{"formula": "tetragonal GaGeSbO₆", "sg": "P4₂nm, No. 102", "xc": "HSE", "lattice thermal conductivity along a at 300 K by the Boltzmann equation in HSE06 [W/(m K)]": 24.31, "lattice thermal conductivity along b at 300 K by the Boltzmann equation in HSE06 [W/(m K)]": 24.31, "lattice thermal conductivity along c at 300 K by the Boltzmann equation in HSE06 [W/(m K)]": 30.77, "free path beyond which half of the heat is carried at 300 K by the Boltzmann equation in HSE06 [nm]": 73.9, "mean lattice thermal conductivity with one isotope of each element at 300 K by the Boltzmann equation in HSE06 [W/(m K)]": 26.96, "share of the heat-carrying phonons' scattering that is by four-phonon collisions at 300 K by the Boltzmann equation in HSE06 [%]": 2.9}